Simulation summary

As4Hf2NiPd3Zr (Pm)
functional: DFT (r2SCAN)
nearest neighbours (Ni–As): 2.40 Å
nearest neighbours (Pd–As): 2.50 Å
nearest neighbours (Hf–As): 2.59 Å
nearest neighbours (Zr–As): 2.75 Å

SrCo2(HAsO4)(AsO4)(OH)·H2O (P21/c)
functional: r²SCAN+U shifted to the HSE06 gap
refractive index at 589 nm (along b): 1.77
refractive index at 589 nm (at 4° from a): 1.78
refractive index at 589 nm (nearly perpendicular to the ab plane): 1.80

Sr2YSe3 (P-3m1)
functional: r²SCAN+rVV10
states at the Fermi level: 0.25 per eV per atom

Hf3TiSb2As2 (P3m1)
functional: DFT (r2SCAN)
mean interband ε2 from 800 to 2500 nm: 34